| Compound | Space group | Theory | Result |
|---|---|---|---|
| Al4Sb3P | Imma | SevenNet-0 (machine-learned potential) | unit-cell volume 916.0 Å³; number of atoms in the cell 32 |
| Rb2CuMnCl6 | C2 | r²SCAN+U+rVV10 | unit-cell volume (40 atoms) 990.8 Å³; volume per atom 24.77 Å³ |
| Ag2ZnSiSSe3 | Cc | HSE06 | unit-cell volume (32 atoms) 752.7 Å³; volume per atom 23.52 Å³ |
| Ga2BiAlO6 | Cm | r2SCAN | unit-cell volume (Z = 2) 238.4 Å³; volume per atom 11.92 Å³ |
| Ge2Sb2SeTe4 | Cm | PBEsol | unit-cell volume 524.8 Å³; number of atoms in the cell 18; volume per atom 29.16 Å³ |
| TaO2(OH) | P1 | r2SCAN | unit-cell volume 222.6 Å³; number of formula units Z 4 |
| BaHfIrAl | F-43m | PET-OMat-S (machine-learned potential) | unit-cell volume (16 atoms) 335.8 Å³ |
| In4Te2SeS | P3m1 | PET-OMat-S+D3(BJ) (machine-learned potential) | unit-cell volume (8 atoms) 252.1 Å³ |
| ThSb2 | P4/nmm | r2SCAN | unit-cell volume (6 atoms) 178.8 Å³ |
| CuHgBe2InTe5 | C2 | HSE06 | unit-cell volume (40 atoms) 1112 Å³; volume per atom 27.80 Å³ |
| Ga4SbAs3 | P-43m | PBEsol | unit-cell volume (8 atoms) 193.2 Å³; volume per atom 24.15 Å³ |
| LaAuS2 | Pmma | HISS | unit-cell volume (Z = 2) 203.2 Å³ |